First-principles data

- Cu9Fe9S16 (P-42m): DFT-r2SCAN density ρ 4.44 g/cm^3; vs measured: density 4.36 g/cm³ (mooihoekite, measured specific gravity)